Simulation summary

Cs2LiCrH6 (space group #164), constrained to the Rb2LiCrH6 lattice; GGA-PBEsol; maximum local spin moment 2.852 μB; magnetocrystalline anisotropy energy (positive for an easy axis) -0.004 meV per atom; K_MCA (> 0 for an easy axis) -0.043 MJ/m³; orbital contribution to the magnetic moment of the most magnetic element -0.024 μB
CsZn2 (space group #74); r2SCAN meta-GGA (remark: without LO-TO splitting); ω_max(Γ) 276 1/cm